First-principles data

tetragonal Mg-Sc-Ru compound MgSc2Ru in P4/mmm; MACE-MPA-0 (machine-learned potential); enthalpy of formation: -0.4 eV/atom
SnSi in F-43m; r2SCAN meta-GGA; enthalpy of formation: 0.1 eV/atom
SrRuO3 in Pnma; r2SCAN meta-GGA; enthalpy of formation: -2.1 eV/atom
LaZrS3 in Cmcm; r2SCAN meta-GGA; enthalpy of formation: -2.2 eV/atom
monoclinic palladium technetium bromide (PdTcBr6) in C2/m; r2SCAN+rVV10; enthalpy of formation: -0.5 eV/atom
rhombohedral Sc-Ru-Rh-Ga compound ScRu2RhGa4 in R-3m; r2SCAN meta-GGA; enthalpy of formation: -0.5 eV/atom
tetragonal Sr-Ag-Zn compound SrAg9Zn2 in I4_1/amd; r2SCAN meta-GGA; enthalpy of formation: -0.1 eV/atom
TiNi in P4/mmm, no spin; r2SCAN meta-GGA; enthalpy of formation: -0.3 eV/atom; vs experiment: TiNi (phase not stated): formation enthalpy = -66.53 kJ/mol (298 K)
Ba2BiInS5 in Cmc21; BEEF-vdW; enthalpy of formation: -1.3 eV/atom
orthorhombic Pb4SSeTe2 in Imma, Imma ordering, 46% unlike pairs; r2SCAN meta-GGA; enthalpy of formation: -0.6 eV/atom
monoclinic Pt-In-Ga compound PtInGa3 in P2_1/m; r2SCAN meta-GGA; enthalpy of formation: -0.3 eV/atom
monoclinic strontium iridium carbide (Sr3IrC4) in C2/m; r2SCAN meta-GGA; enthalpy of formation: -0.2 eV/atom
Y4ZnGa3 in Pmm2; r2SCAN meta-GGA; enthalpy of formation: -0.7 eV/atom
orthorhombic Ta-V-W compound TaV4W3 in Pmmm; r2SCAN meta-GGA; enthalpy of formation: 0.0 eV/atom
rhombohedral yttrium zinc titanium oxide (Y2ZnTiO6) in R3; r2SCAN meta-GGA; enthalpy of formation: -3.3 eV/atom
Ba3Hf2Se7 in Cmmm; r2SCAN+rVV10; enthalpy of formation: -1.9 eV/atom
tetragonal zinc palladium oxide (Zn26PdO27) in I4/mmm; r2SCANh; enthalpy of formation: -1.5 eV/atom
tetragonal Ta3W4GeSi13 in I4mm; r2SCAN+rVV10; enthalpy of formation: -0.3 eV/atom
monoclinic KAu(SeO4)2 in C2/m; r2SCAN meta-GGA; enthalpy of formation: -0.8 eV/atom
monoclinic Sr4CaTi4VN10 in P2_1/m; r2SCAN meta-GGA; enthalpy of formation: -1.5 eV/atom
rhombohedral tantalum aluminum carbide (Ta2AlC) in R3m; r2SCAN meta-GGA; enthalpy of formation: -0.6 eV/atom
In3AlSb4 in R3m; DFT-LDA (remark: doubtful: it includes the strain energy of another functional's geometry); enthalpy of formation: -0.1 eV/atom
HfSe in P-6m2; r2SCAN meta-GGA; enthalpy of formation: -1.3 eV/atom
orthorhombic LaFe2SiN in Cmcm; r2SCAN meta-GGA; enthalpy of formation: -0.7 eV/atom